Simulation summary

We ran HSE06 on MnSeO3 [#62] and found that its maximum absolute local magnetic moment on Mn (atomic-sphere integration) is 4.28 Bohr magnetons. When it is measured, the ordered moment is 4.64 μB (perovskite, for Mn, 2.6 K, neutron powder diffraction).
When the potassium cobalt hydride K3CoH6 [#62] is calculated with r²SCAN, the ΔEf is -0.30 eV/atom.
We ran HSE06 on RbSnSe2S [#2] and found that its calculated minimum direct energy gap is 2.20 eV, its calculated Eg (with SOC) is 1.77 eV and its calculated lowest direct energy gap with spin–orbit effects is 2.19 eV.
We ran r2SCAN with HSE06 band edges on Br on S's site in AgPS [Pnma] and found that its zero-phonon line energy E_ZPL for capture of an electron by the defect with charge +1 is 0.48 eV and its classical nonradiative multiphonon (NMP) barrier for electron capture in charge state +1 is 0.00 eV.
We ran r2SCAN+U on the dysprosium vanadium oxide Dy2VO5 [#14] and found that its energy separation to the next valence band of the same spin is 0.00 eV.
When ErCo2B2 [I4/mmm] is calculated with r²SCAN, the plasma energy ħω_p along a is 4.1 eV and the plasma frequency ωp along c is 5.4 eV.
When the scandium copper gallium oxide Sc4CuGaO [#63] is calculated with r²SCAN, the ε2^inter(0.5 eV) is 13, the ε2^inter(0.75 eV) is 25, the ε2^inter(1 eV) is 36, the ε2^inter(1.25 eV) is 34, the ε2^inter(1.5 eV) is 26 and the ε2^inter(2 eV) is 20.
When Al4SnSiS2 [#82] is calculated with r²SCAN, the ΔEf is -0.38 eV/atom.
We ran r²SCAN on chalcopyrite CuBSe2 and found that its bulk elastic modulus is 98 GPa.
We ran HSE06 + spin-orbit coupling on the Ba-In compound BaIn [#63] and found that its intrinsic σ/τ along the a axis at room temperature is 70 ×10¹⁸ per Ω m s, its intrinsic σ/τ along the a axis at 600 K is 73 ×10¹⁸ per Ω m s, its intrinsic σ/τ along the a axis at 900 K is 77 ×10¹⁸ per Ω m s, its conductivity-to-relaxation-time ratio (undoped, b direction, 300 K) is 81 ×10¹⁸ per Ω m s, its conductivity-to-relaxation-time ratio (undoped, b direction, 600 K) is 82 ×10¹⁸ per Ω m s and its conductivity-to-relaxation-time ratio (undoped, b direction, 900 K) is 84 ×10¹⁸ per Ω m s.
When the gadolinium nickel phosphide GdNi2P2 [#139] is calculated with r²SCAN, the ΔEf is -1.07 eV/atom.
When an oxygen interstitial (O_i) in BeSeO3·H2O [#19] is calculated with r2SCAN with HSE06 band edges (remark: further charges may be stable), the (0/2-) level relative to the valence band maximum is 4.03 eV and the (0/2-) level's depth below the conduction band minimum is 2.55 eV.
We ran r²SCAN on the Ti-Ni-Zn compound Ti2NiZn5 [#139] ((110) biaxial strain, ε = -0.5%) and found that its atomic volume is 13.8 A^3/atom.
We ran r²SCAN on the Ti-Ag-Al compound TiAgAl6 [#187] and found that its ΔEf is -0.12 eV/atom.
When the chromium oxide Cr5O12 [#167] is calculated with r2SCAN+U, the atomic volume is 15.0 A^3/atom.
When Ba4Te2SeS [P2/m] is calculated with r2SCAN+rVV10, the Pugh's ratio B/G is 1.74, the longitudinal sound velocity vL is 3.65 km s⁻¹, the S-wave velocity VS is 2.08 km s⁻¹, the average speed of sound is 2.31 km s⁻¹, the Debye characteristic temperature is 204 K and the minimal lattice thermal conductivity (k_min) is 0.38 W/mK.
We ran r²SCAN on AcPd4H6 [P1] and found that its volume-specific absorption cross-section σ_abs/V of a small sphere in H₂O (400–700 nm) is 18 μm²/μm³ and its volume-specific absorption cross-section σ_abs/V of a small sphere in H₂O (700–1350 nm) is 8.5 μm²/μm³.
We ran SCAN on cubic BaFeO3 [#221] (+1.2% [111] uniaxial strain) and found that its density of states within about 0.2 eV of the Fermi energy is 0.135 states/eV per atom, its spin polarization near the Fermi level is 66.73 % and its maximum spin magnetic moment on a single atom is 3.458 Bohr magnetons.
When the Ti-Ta-Zn compound Ti2Ta2Zn [#69] is calculated with PBEsol, the density of states within about 0.2 eV of the Fermi energy is 1.275 states/eV per atom.
We ran r²SCAN on Nb4MoMn [P4/mmm] and found that its width of the hyperbolic frequency range is 0.00 eV and its average interband ε₂ between 800 and 2500 nm is 43.
When the lanthanum magnesium indium nitride La2MgInN [#123] is calculated with r²SCAN, the L* (CIELAB colour) is 76, the a* value is 1, the CIE b* is 2 and the CIELAB chroma is 2.
When negative charge carriers (e⁻) in silver tin phosphide Ag4SnP10 [#160] is calculated with HSE06 + spin-orbit coupling, the maximum power factor divided by relaxation time at room temperature is 1.5 ×10¹⁰ W/(m K² s), the maximum power factor divided by relaxation time at 600 K is 5.5 ×10¹⁰ W/(m K² s) and the maximum power factor divided by relaxation time at 900 K is 15 ×10¹⁰ W/(m K² s).
When the calcium mercury molybdenum oxide CaHgMo2O8 [#13] is calculated with r2SCAN+rVV10, the ΔEf is -2.20 eV/atom.
When the lithium thallium thorium sulfide Li2Tl2ThS4 [#12] is calculated with r2SCAN shifted to the HSE06 gap, the long-wavelength index of refraction is 2.52, the high-frequency dielectric constant is 6.33, the real refractive index (589 nm) is 2.72, the double refraction at long wavelengths is 0.107, the birefringence (λ = 589 nm) is 0.152 and the Abbe no. is 9.5.
We ran r2SCAN+U on Rb2PuBr4F2 [P-1] and found that its modulus of the Pu atomic spin moment with SO coupling is 3.33 Bohr magnetons and its net μ_spin (SOC) is 3.87 μB per formula unit.
When Fm-3m ThSe(100) on P4/nmm NaMgAs(001) is calculated with r2SCAN+rVV10 (remark: this method failed a lab check: work of separation), the work of separation is 0.86 J/m2.
We ran r²SCAN on the yttrium silver tin sulfide YAg2SnS4 [#119] and found that its Vzz at the Y nucleus is -0.20 ×10²¹ V/m², its quadrupole asymmetry parameter for yttrium is 0.02, its Vzz at the Sn nucleus is -0.40 ×10²¹ V/m² and its quadrupole asymmetry parameter for tin is 0.09.
We ran r2SCAN+rVV10 on Cs3KAu2As2 [Pm] and found that its E_hull is 14 meV per atom, its cohesive energy Ec is 2.73 eV/atom, its crystal density is 5.98 g/cm3 and its SOC-corrected formation energy is -0.600 eV/atom.
We ran PBEsol on the La-Ni-Pt-Al compound LaNi3PtAl6 [#38] and found that its density of states within about 0.4 eV of the Fermi energy is 0.437 states/eV per atom.
We ran PBEsol+DMFT on Mn6S4SeTe [Cm] (+1% uniaxial strain along [001]) (remark: not the ground state) and found that its largest persistent d-electron local moment in the paramagnet is 4.826 Bohr magnetons and its largest unscreened (instantaneous) d-shell local moment is 4.844 Bohr magnetons.
When the niobium rhodium phosphide NbRhP [#62] is calculated with r²SCAN, the total magnetic moment per atom is 0.00 μ_B/atom.
When the zirconium palladium phosphide Zr3Pd4P3 [#62] is calculated with r²SCAN, the modulus of elasticity in shear is 75.6 GPa, the Young's modulus is 199 GPa, the transverse contraction ratio is 0.31, the crystal density is 8.32 g/cm3, the bulk modulus is 178 GPa and the universal anisotropy index (5G_V/GR + KV/KR − 6) is 0.23.